Computed values

| Compound | Space group | Theory | Result |
|---|---|---|---|
| GaAs | P6_3/mmc | GFN1-xTB (tight binding) | unit cell volume (4 atoms) 79.26 Å³ |
| Mg3Al2As4 | P-42m | r²SCAN | unit cell volume 209.2 Å³; number of atoms in the cell 9; volume per atom 23.25 Å³ |
| PdAu4 | R-3m | r²SCAN | volume of the conventional unit cell (hexagonal axes) 254.8 Å³; number of formula units Z 3 |
| Zr2Ta4C3P3 | C2/c | r²SCAN | unit cell volume (Z = 4) 677.8 Å³ |
| Cs3Cu2Zn2Te7 | C2/m | r²SCAN+rVV10 | unit cell volume 922.3 Å³; number of atoms in the cell 28; volume per atom 32.94 Å³ |
| MgMnGe2O6 | P-3m1 | r²SCAN+U | unit-cell volume 107.3 Å³; number of atoms in the cell 10 |
| Al6PAs5 | P-4m2 | GGA-PBEsol | cell volume (12 atoms) 269.1 Å³ |
| Ba2CuSeO6 | Fm-3m | PET-OMat-S (machine-learned potential) | conventional cell volume (Z = 4) 532.4 Å³; volume per atom 13.31 Å³ |
| Hf2ZrLiN | P4/mmm | PET-OMat-S (machine-learned potential) | volume of the conventional unit cell (5 atoms) 87.75 Å³ |
| cubic CaVO3 | - | PET-OMat-S (machine-learned potential) | conventional cell volume (Z = 1) 57.08 Å³ |
| CsSrI3 | Pnma | r²SCAN | cell volume V 1009 Å³; number of formula units Z 4 |
| Rb2Au2SeS5 | C2 | GGA-PBEsol | conventional cell volume (20 atoms) 534.0 Å³; volume per atom 26.70 Å³ |
| BaAgF6 | R-3m | PET-MAD-S 1.6 (machine-learned potential) | cell volume V (hexagonal axes, Z = 3) 353.9 Å³ |
| U4O4Te3 | I4/mmm | r²SCAN | volume of the unit cell 466.8 Å³; number of formula units Z 2 |
| Rb3Dy2HoS6 | C2/m | r²SCAN+rVV10 | unit cell volume 641.8 Å³; number of formula units Z 2 |
| fluorite-type BaBr2 | Fm-3m | r²SCAN+rVV10 | volume of the conventional unit cell (12 atoms) 450.1 Å³; volume per atom 37.51 Å³ |
| CsK2InBr4 | I4/mmm | HSEsol | cell volume (16 atoms) 616.6 Å³ |
| PbGe | F-43m | RPBE | unit cell volume 284.7 Å³; number of formula units Z 4 |
| FeSc2Si2 | Immm | GGA-PBEsol | volume of the unit cell 156.1 Å³; number of formula units Z 2 |
| RbBiS2 | R-3m | GGA-PBEsol | volume of the unit cell (hexagonal axes) 336.2 Å³; number of atoms in the cell 12 |
| TaWTiRu | F-43m | GGA-PBEsol | unit cell volume 244.5 Å³; number of formula units Z 4; volume per atom 15.28 Å³ |
| Al4NPAs2 | Amm2 | GGA-PBEsol | unit cell volume 296.1 Å³; number of formula units Z 2 |
| Pd2Ga3 | P-3m1 | HSE03 | unit cell volume 81.55 Å³; number of atoms in the cell 5; volume per atom 16.31 Å³ |
| Tl2SBr5Cl | I4mm | r²SCAN | unit cell volume (18 atoms) 535.2 Å³ |
| Pb3Sb3O11 | Pn-3 | r²SCAN | unit cell volume 916.0 Å³; number of atoms in the cell 68 |
| NbS3-I | - | rev-vdW-DF2 | unit cell volume (16 atoms) 304.1 Å³ |
| CuScF2Cl2 | P4mm | DFT-LDA | cell volume V 90.18 Å³; number of atoms in the cell 6 |
| L12 ScGa3 | Pm-3m | GGA-PBE | unit cell volume (Z = 1) 70.26 Å³ |
| NaTaO3 | R-3 | DFT-LDA | unit cell volume (hexagonal axes) 369.0 Å³; number of atoms in the cell 30 |
| WMnFeAl | F-43m | r²SCAN | cell volume (16 atoms) 196.8 Å³; volume per atom 12.30 Å³ |
| BaCd2AgSi | I4mm | GGA-PBEsol | cell volume V 238.1 Å³; number of atoms in the cell 10 |
| Sc2NiZn | P4/mmm | MS0 | unit cell volume (4 atoms) 68.76 Å³ |